crystal, symmetry, system, functional, remark, result
TcCs2I4Br2, "C2/m, No. 12", -, r2SCAN+rVV10, -, Cs 5p orbital occupancy per atom 6.0; centre of gravity of the occupied Cs 5p states with respect to the top of the valence band -7.54 eV; Tc 4d orbital occupancy per atom 5.5; centre of gravity of the occupied Tc 4d states with respect to the top of the valence band -2.98 eV; I 5p orbital occupancy per atom 5.4; centre of gravity of the occupied I 5p states with respect to the top of the valence band -1.62 eV
TiZr2GeO8, "C222, No. 21", "neutral vacancy on the Zr sublattice, 48-atom cell", DFT-PBEsol, -, cell spin magnetic moment 4 Bohr magnetons; largest atomic spin magnetic moment 0.548 Bohr magnetons
FeCdLi2Cl6, "P1, No. 1", -, r2SCAN+U, -, shortest Fe–Cl bond length 2.43 angstrom; shortest Li–Cl bond length 2.47 angstrom; shortest Cd–Cl bond length 2.57 angstrom
Ca3SbTe, Cmce, -, r2SCAN+rVV10, -, E_hull 89 meV atom⁻¹; cohesive energy per atom 3.71 eV per atom; mass per unit volume 3.88 g/cm³; SOC-corrected formation energy -1.317 eV per atom
orthorhombic SrSn(010) on rhombohedral RbLuSe2(10-14), -, -, r2SCAN+rVV10, -, closest atomic contact across the interface 3.19 angstrom; interfacial dipole -0.21 eV
PtZnAg2O4, "P-31m, No. 162", -, "r2SCAN, harmonic", -, "lowest Γ-point optical phonon frequency (r2SCAN, negative if imaginary) 24 cm^-1; max. phonon frequency at q = 0 (r2SCAN, without NAC) 644 cm^-1; lowest r2SCAN phonon frequency at zone-boundary points q = G/2 (negative if imaginary) 13 cm^-1; softest unstable phonon frequency calculated with the r2SCAN functional (negative, or 0 if there is none) 0 cm^-1; maximum phonon frequency (r2SCAN) 644 cm^-1; r²SCAN mean phonon frequency 312 cm^-1"
C15 NdMg2(100) on cubic PbSe(100), -, -, r2SCAN+rVV10, -, closest atomic contact across the interface 2.65 angstrom
CS14, "R-3m, No. 166", +3% biaxial strain in the (0001) plane, HSE06+D3, -, calculated minimum direct energy gap 3.776 eV; hole effective mass (harmonic mean over directions) 3.100 mₑ; strain energy 1.311 meV atom⁻¹; average in-plane stress (tensile positive) 0.290 GPa
BiSr2Br, "R-3m, No. 166", -, r2SCAN+rVV10 shifted to the HSE06 gap, -, static index of refraction (electronic only) 2.60; electronic contribution to the dielectric constant 6.74; 589 nm refractive index 3.12; Δn (long-wavelength limit) 0.042; optical birefringence at 589 nm 0.320; energy at which direct absorption first reaches 1 per micrometre 1.20 eV
SnTa2S2Se4, "P3m1, No. 156", -, HSE06+D3(BJ), doubtful: it includes the strain energy of another functional's geometry, formation enthalpy -0.67 eV per atom
Pt3NbCa2Si4, "P-4m2, No. 115", -, DFT-r2SCAN, -, intensity reflection coefficient at 450 nm 52 %; intensity reflection coefficient at 550 nm 61 %; intensity reflection coefficient at 633 nm 54 %; intensity reflection coefficient at 650 nm 54 %
Zr3Sc, "P6_3/mmc, No. 194", -, DFT-r2SCAN, -, C11 154 GPa; C12 46.6 GPa; C13 52.4 GPa; C33 156 GPa; C44 38.9 GPa